With r2SCAN+rVV10 shifted to the HSE06 gap, we obtain for Rb3Dy2HoS6 (C2/m) (remark: 4f levels left out) an onset of direct absorption at 1 per μm of 3.88 eV, a calculated onset above band gap of 0.68 eV, an onset of direct absorption at 10 per μm of 3.95 eV, a direct absorption at 589 nm of 0.00 per μm and an efficiency of an ideal solar cell 0.5 μm thick by direct absorption of 0.1 %.

With r2SCAN+U shifted to the HSE06 gap, we obtain for Ba2Ni(OH)6 (P21/c) an onset of direct absorption at 1 per μm of 5.32 eV, a calculated onset above band gap of 0.07 eV, an onset of direct absorption at 10 per μm of 6.17 eV, a direct absorption at 589 nm of 0.00 per μm and an efficiency of an ideal solar cell 0.5 μm thick by direct absorption of 0.0 %.

Calculations on Li2(UO2)3(P2O7)2 (P-1) with r2SCAN shifted to the HSE06 gap yield an onset of direct absorption at 1 per μm of 4.74 eV, a calculated onset above band gap of 0.14 eV, an onset of direct absorption at 10 per μm of 5.08 eV, a direct absorption at 589 nm of 0.00 per μm and an efficiency of an ideal solar cell 0.5 μm thick by direct absorption of 0.0 %.

With r2SCAN shifted to the HSE06 gap, we obtain for CsBaPO4 (P21/m) an onset of direct absorption at 1 per μm of 7.00 eV, a calculated onset above band gap of 0.79 eV, an onset of direct absorption at 10 per μm of 7.47 eV, a direct absorption at 589 nm of 0.00 per μm and an efficiency of an ideal solar cell 0.5 μm thick by direct absorption of 0.0 %.

Calculations on NaGaTeO5 (C2/c) with r2SCAN shifted to the HSE06 gap yield an onset of direct absorption at 1 per μm of 4.35 eV, a calculated onset above band gap of 0.65 eV, an onset of direct absorption at 10 per μm of 4.93 eV, a direct absorption at 589 nm of 0.00 per μm and an efficiency of an ideal solar cell 0.5 μm thick by direct absorption of 0.0 %.

With r2SCAN+rVV10 shifted to the HSE06 gap, we obtain for KNa2SmI6 (R3) (remark: 4f levels left out) an onset of direct absorption at 1 per μm of 4.46 eV, a calculated onset above band gap of 0.07 eV, an onset of direct absorption at 10 per μm of 4.48 eV, a direct absorption at 589 nm of 0.00 per μm and an efficiency of an ideal solar cell 0.5 μm thick by direct absorption of 0.0 %.

With r2SCAN+U shifted to the HSE06 gap, we obtain for RbFeP2O7 (P21/c) an onset of direct absorption at 1 per μm of 4.08 eV, a calculated onset above band gap of 0.06 eV, an onset of direct absorption at 10 per μm of 4.25 eV, a direct absorption at 589 nm of 0.00 per μm and an efficiency of an ideal solar cell 0.5 μm thick by direct absorption of 0.0 %.

Calculations on C9H22ClNO6 (P-1) with r2SCAN+rVV10 shifted to the HSE06 gap yield an onset of direct absorption at 1 per μm of 7.60 eV, a calculated onset above band gap of 0.17 eV, an onset of direct absorption at 10 per μm of 8.14 eV, a direct absorption at 589 nm of 0.00 per μm and an efficiency of an ideal solar cell 0.5 μm thick by direct absorption of 0.0 %.

With r2SCAN shifted to the HSE06 gap, we obtain for Pb2B5O9I (Pnn2) an onset of direct absorption at 1 per μm of 4.15 eV, a calculated onset above band gap of 0.00 eV, an onset of direct absorption at 10 per μm of 4.24 eV, a direct absorption at 589 nm of 0.00 per μm and an efficiency of an ideal solar cell 0.5 μm thick by direct absorption of 0.0 %.

Calculations on AsF5 (I4/m) with r2SCAN+rVV10 shifted to the HSE06 gap yield an onset of direct absorption at 1 per μm of 7.23 eV, a calculated onset above band gap of 0.51 eV, an onset of direct absorption at 10 per μm of 7.60 eV, a direct absorption at 589 nm of 0.00 per μm and an efficiency of an ideal solar cell 0.5 μm thick by direct absorption of 0.0 %.

With r2SCAN shifted to the HSE06 gap, we obtain for LiTaO3 (P-1) an onset of direct absorption at 1 per μm of 5.98 eV, a calculated onset above band gap of 0.07 eV, an onset of direct absorption at 10 per μm of 6.18 eV, a direct absorption at 589 nm of 0.00 per μm and an efficiency of an ideal solar cell 0.5 μm thick by direct absorption of 0.0 %.

With r2SCAN+rVV10 shifted to the HSE06 gap, we obtain for KMgRhCl6 (P312) an onset of direct absorption at 1 per μm of 3.64 eV, a calculated onset above band gap of 0.06 eV, an onset of direct absorption at 10 per μm of 3.73 eV, a direct absorption at 589 nm of 0.00 per μm and an efficiency of an ideal solar cell 0.5 μm thick by direct absorption of 0.7 %.

With r2SCAN shifted to the HSE06 gap, we obtain for Ba5Ru2O9Cl2 (P63/mmc) an onset of direct absorption at 1 per μm of 2.90 eV, a calculated onset above band gap of 0.08 eV, an onset of direct absorption at 10 per μm of 3.07 eV, a direct absorption at 589 nm of 0.00 per μm and an efficiency of an ideal solar cell 0.5 μm thick by direct absorption of 4.8 %.

With r2SCAN shifted to the HSE06 gap, we obtain for Rb2U3O8(IO3)4 (P-1) an onset of direct absorption at 1 per μm of 4.10 eV, a calculated onset above band gap of 0.04 eV, an onset of direct absorption at 10 per μm of 4.67 eV, a direct absorption at 589 nm of 0.00 per μm and an efficiency of an ideal solar cell 0.5 μm thick by direct absorption of 0.0 %.

With r2SCAN+U+rVV10 shifted to the HSE06 gap, we obtain for KCoI3 (P63/mmc) an onset of direct absorption at 1 per μm of 2.97 eV, a calculated onset above band gap of 0.20 eV, an onset of direct absorption at 10 per μm of 3.23 eV, a direct absorption at 589 nm of 0.00 per μm and an efficiency of an ideal solar cell 0.5 μm thick by direct absorption of 4.7 %.

Calculations on Ba4Bi3F17 (P1) with r2SCAN shifted to the HSE06 gap yield an onset of direct absorption at 1 per μm of 6.53 eV, a calculated onset above band gap of 0.06 eV, an onset of direct absorption at 10 per μm of 6.80 eV, a direct absorption at 589 nm of 0.00 per μm and an efficiency of an ideal solar cell 0.5 μm thick by direct absorption of 0.0 %.

With r2SCAN shifted to the HSE06 gap, we obtain for Sr2PbF6 (Immm) an onset of direct absorption at 1 per μm of 6.76 eV, a calculated onset above band gap of 0.40 eV, an onset of direct absorption at 10 per μm of 6.88 eV, a direct absorption at 589 nm of 0.00 per μm and an efficiency of an ideal solar cell 0.5 μm thick by direct absorption of 0.0 %.

With r2SCAN+rVV10 shifted to the HSE06 gap, we obtain for PtO2N2 (R-3m) an onset of direct absorption at 1 per μm of 3.97 eV, a calculated onset above band gap of 0.62 eV, an onset of direct absorption at 10 per μm of 4.01 eV, a direct absorption at 589 nm of 0.00 per μm and an efficiency of an ideal solar cell 0.5 μm thick by direct absorption of 0.0 %.

With r2SCAN+rVV10 shifted to the HSE06 gap, we obtain for TeBr4 (C2/c) an onset of direct absorption at 1 per μm of 2.99 eV, a calculated onset above band gap of 0.08 eV, an onset of direct absorption at 10 per μm of 3.06 eV, a direct absorption at 589 nm of 0.00 per μm and an efficiency of an ideal solar cell 0.5 μm thick by direct absorption of 4.6 %.

With r2SCAN shifted to the HSE06 gap, we obtain for Ba4TbSbO8 (Cmmm) (remark: 4f levels left out) an onset of direct absorption at 1 per μm of 5.24 eV, a calculated onset above band gap of 0.62 eV, an onset of direct absorption at 10 per μm of 6.10 eV, a direct absorption at 589 nm of 0.00 per μm and an efficiency of an ideal solar cell 0.5 μm thick by direct absorption of 0.0 %.

Calculations on NaH2PO4·H2O (Pna21) with r2SCAN shifted to the HSE06 gap yield an onset of direct absorption at 1 per μm of 7.83 eV, a calculated onset above band gap of 0.68 eV, an onset of direct absorption at 10 per μm of 8.97 eV, a direct absorption at 589 nm of 0.00 per μm and an efficiency of an ideal solar cell 0.5 μm thick by direct absorption of 0.0 %.

With r2SCAN shifted to the HSE06 gap, we obtain for Y(SeO3)F (P21/m) an onset of direct absorption at 1 per μm of 5.60 eV, a calculated onset above band gap of 0.11 eV, an onset of direct absorption at 10 per μm of 6.26 eV, a direct absorption at 589 nm of 0.00 per μm and an efficiency of an ideal solar cell 0.5 μm thick by direct absorption of 0.0 %.

Calculations on Fr2BaAm2O7 (I4/mmm) with r2SCAN shifted to the HSE06 gap yield an onset of direct absorption at 1 per μm of 2.80 eV, a calculated onset above band gap of 0.04 eV, an onset of direct absorption at 10 per μm of 3.83 eV, a direct absorption at 589 nm of 0.00 per μm and an efficiency of an ideal solar cell 0.5 μm thick by direct absorption of 6.7 %.

With r2SCAN+rVV10 shifted to the HSE06 gap, we obtain for NaCaB5O6(OH)6·5H2O (P-1) an onset of direct absorption at 1 per μm of 7.79 eV, a calculated onset above band gap of 0.61 eV, an onset of direct absorption at 10 per μm of 9.01 eV, a direct absorption at 589 nm of 0.00 per μm and an efficiency of an ideal solar cell 0.5 μm thick by direct absorption of 0.0 %.

With r2SCAN+rVV10 shifted to the HSE06 gap, we obtain for Tl2YGaCl6 (R-3) an onset of direct absorption at 1 per μm of 4.21 eV, a calculated onset above band gap of 0.55 eV, an onset of direct absorption at 10 per μm of 4.47 eV, a direct absorption at 589 nm of 0.00 per μm and an efficiency of an ideal solar cell 0.5 μm thick by direct absorption of 0.1 %.

Calculations on C3H7Br2NO2Pb (P21/c) with r2SCAN+rVV10 shifted to the HSE06 gap yield an onset of direct absorption at 1 per μm of 3.27 eV, a calculated onset above band gap of 0.05 eV, an onset of direct absorption at 10 per μm of 3.76 eV, a direct absorption at 589 nm of 0.00 per μm and an efficiency of an ideal solar cell 0.5 μm thick by direct absorption of 2.4 %.

Calculations on SmSnF7 (P21/c) with r2SCAN shifted to the HSE06 gap (remark: 4f levels left out) yield an onset of direct absorption at 1 per μm of 7.87 eV, a calculated onset above band gap of 0.20 eV, an onset of direct absorption at 10 per μm of 8.50 eV, a direct absorption at 589 nm of 0.00 per μm and an efficiency of an ideal solar cell 0.5 μm thick by direct absorption of 0.0 %.

With r2SCAN+rVV10 shifted to the HSE06 gap, we obtain for C4H12CoN2O6S2 (P21/c) an onset of direct absorption at 1 per μm of 5.06 eV, a calculated onset above band gap of 0.20 eV, an onset of direct absorption at 10 per μm of 6.92 eV, a direct absorption at 589 nm of 0.00 per μm and an efficiency of an ideal solar cell 0.5 μm thick by direct absorption of 0.0 %.

With r2SCAN+rVV10 shifted to the HSE06 gap, we obtain for Ga3HfBr7 (Cm) an onset of direct absorption at 1 per μm of 3.21 eV, a calculated onset above band gap of 0.12 eV, an onset of direct absorption at 10 per μm of 3.39 eV, a direct absorption at 589 nm of 0.00 per μm and an efficiency of an ideal solar cell 0.5 μm thick by direct absorption of 2.6 %.

Calculations on Ga(SO4)(OH) (C2/c) with r2SCAN shifted to the HSE06 gap yield an onset of direct absorption at 1 per μm of 6.83 eV, a calculated onset above band gap of 0.58 eV, an onset of direct absorption at 10 per μm of 8.16 eV, a direct absorption at 589 nm of 0.00 per μm and an efficiency of an ideal solar cell 0.5 μm thick by direct absorption of 0.0 %.

With r2SCAN+rVV10 shifted to the HSE06 gap, we obtain for Cs4Br3Cl (Cmmm) an onset of direct absorption at 1 per μm of 5.68 eV, a calculated onset above band gap of 0.03 eV, an onset of direct absorption at 10 per μm of 6.19 eV, a direct absorption at 589 nm of 0.00 per μm and an efficiency of an ideal solar cell 0.5 μm thick by direct absorption of 0.0 %.

With r2SCAN shifted to the HSE06 gap + spin-orbit coupling, we obtain for K3IrF6 (P21/c) an onset of direct absorption at 1 per μm of 8.35 eV, a calculated onset above band gap of 3.88 eV, an onset of direct absorption at 10 per μm of 9.09 eV, a direct absorption at 589 nm of 0.00 per μm and an efficiency of an ideal solar cell 0.5 μm thick by direct absorption of 0.0 %.